According to r2SCAN, harmonic, at constant volume, HoScO3 (Pnma) has a CV(298 K) from r2SCAN harmonic phonons of 98.0 J/(mol K).
At the r2SCAN, harmonic, at constant volume level, the copper tin arsenide CuSn2As3 (Cc) shows a CV(298 K) from r2SCAN harmonic phonons of 142.2 J/(mol K).
At the r2SCAN, harmonic, at constant volume level, NbSi (Cmcm) shows a CV(298 K) from r2SCAN harmonic phonons of 42.8 J/(mol K).
At the r2SCAN, harmonic, at constant volume level, Li2Rb2GeO4 (P-1) shows a CV(298 K) from r2SCAN harmonic phonons of 175.5 J/(mol K).
At the r2SCAN+rVV10, harmonic, at constant volume level, In2SbSe2 (P-3m1) shows a CV(298 K) from r2SCAN harmonic phonons of 120.0 J/(mol K).
According to r2SCAN, harmonic, at constant volume, the lutetium uranium oxide Lu2UO6 (Immm) has a CV(298 K) from r2SCAN harmonic phonons of 177.3 J/(mol K).
At the r2SCAN+rVV10, harmonic, at constant volume level, P2H (C2/m) shows a CV(298 K) from r2SCAN harmonic phonons of 49.2 J/(mol K).
According to r2SCAN, harmonic, at constant volume, langasite-type NbAl3Ca3Si2O14 (element: Ca) has a CV(298 K) from r2SCAN harmonic phonons of 393 J/(mol K).
At the r2SCAN, harmonic, at constant volume level, IrSi3As3 (Cm) shows a CV(298 K) from r2SCAN harmonic phonons of 150.5 J/(mol K).
At the r2SCAN, harmonic, at constant volume level, intermetallic KPd2 (Fd-3m) shows a CV(298 K) from r2SCAN harmonic phonons of 72.3 J/(mol K).
According to r2SCAN, harmonic, at constant volume, CoNiBe2 (Fm-3m) has a CV(298 K) from r2SCAN harmonic phonons of 75.6 J/(mol K).
According to r2SCAN+rVV10, harmonic, at constant volume, Zr4Hf4RbCsN10 (P2/m) has a CV(298 K) from r2SCAN harmonic phonons of 396 J/(mol K).
At the r2SCAN+rVV10, harmonic, at constant volume level, B5AsP4 (I-4) shows a CV(298 K) from r2SCAN harmonic phonons of 149 J/(mol K).
At the r2SCAN, harmonic, at constant volume level, AcAsS (P2_1/m) shows a CV(298 K) from r2SCAN harmonic phonons of 71.1 J/(mol K).
At the r2SCAN, harmonic, at constant volume level, L12 titanium trialuminide (TiAl3) shows a CV(298 K) from r2SCAN harmonic phonons of 87.2 J/(mol K). Experiment gives TiAl3 (I4/mmm) a heat capacity of 98.38 J/(mol K) (298 K).
At the r2SCAN, harmonic, at constant volume level, kesterite copper zinc tin selenide (Cu2ZnSnSe4) (I-4) shows a CV(298 K) from r2SCAN harmonic phonons of 190.4 J/(mol K).
According to r2SCAN, harmonic, at constant volume, TiNi4P2 (P42/mnm) has a CV(298 K) from r2SCAN harmonic phonons of 154.0 J/(mol K).
According to r2SCAN, harmonic, at constant volume, TiNi (nickel titanium) (P31m) has a CV(298 K) from r2SCAN harmonic phonons of 46.6 J/(mol K). In experiments on TiNi (phase not stated), the heat capacity is 46.75 J/(mol K) (298 K).
At the r2SCAN, harmonic, at constant volume level, TaW2B (Cmcm) shows a CV(298 K) from r2SCAN harmonic phonons of 86.0 J/(mol K).
At the r2SCAN, harmonic, at constant volume level, In4HgP4S (R3m) shows a CV(298 K) from r2SCAN harmonic phonons of 227 J/(mol K).
At the r2SCAN, harmonic, at constant volume level, NiMn5N5 (P4/nmm) shows a CV(298 K) from r2SCAN harmonic phonons of 221 J/(mol K).
At the r2SCAN, harmonic, at constant volume level, Y2SiO4Te (Pbcm) shows a CV(298 K) from r2SCAN harmonic phonons of 152.0 J/(mol K).
According to r2SCAN, harmonic, at constant volume, α-Al2O3 (R-3c) has a CV(298 K) from r2SCAN harmonic phonons of 78.5 J/(mol K). When Al2O3 (R-3c) is measured, the heat capacity is 79 J/(mol K) (hexagonal).
At the r2SCAN+rVV10, harmonic, at constant volume level, Ga2Cu2Ca5As4S2 (R-3m) shows a CV(298 K) from r2SCAN harmonic phonons of 351 J/(mol K).
According to r2SCAN, harmonic, at constant volume, the strontium calcium zinc antimonide Sr8Ca15ZnSb16 (Cm) has a CV(298 K) from r2SCAN harmonic phonons of 964 J/(mol K).
According to r2SCAN, harmonic, at constant volume, the calcium rhenium nitride Ca3ReN3 (Cmcm) has a CV(298 K) from r2SCAN harmonic phonons of 144.2 J/(mol K).
According to r2SCAN, harmonic, at constant volume, the ruthenium tantalum oxide RuTaO4 (I4_1md) has a CV(298 K) from r2SCAN harmonic phonons of 111.0 J/(mol K).
According to r2SCAN, harmonic, at constant volume, Na2W2O7 (disodium ditungstate) (Ima2) has a CV(298 K) from r2SCAN harmonic phonons of 210 J/(mol K). In the lab, Na2W2O7 (Cmce) shows a heat capacity of 51.36 cal/(mol K) (298 K).
According to r2SCAN+rVV10, harmonic, at constant volume, CdIn3Sb3Te (R3m) (element: Te) has a CV(298 K) from r2SCAN harmonic phonons of 193.6 J/(mol K).
According to r2SCAN, harmonic, at constant volume, lutetium orthoaluminate perovskite (LuAlO3) has a CV(298 K) from r2SCAN harmonic phonons of 90.0 J/(mol K).
At the r2SCAN, harmonic, at constant volume level, the yttrium germanide Y2Ge3 (P-1) shows a CV(298 K) from r2SCAN harmonic phonons of 119.5 J/(mol K).
According to r2SCAN, harmonic, at constant volume, the barium beryllium silicide Ba4Be4Si19 (I-43m) (element: Ba) has a CV(298 K) from r2SCAN harmonic phonons of 559 J/(mol K).